With HSE, we obtain for Tl3AsSe3 (R3m) a cell volume V (hexagonal axes, 21 atoms) of 648.7 Å³ and a volume per atom of 30.89 Å³. Calculations on PtSiS (P213) with GGA-PBE yield a cell volume V of 199.2 Å³, a number of atoms in the cell of 12 and a volume per atom of 16.60 Å³.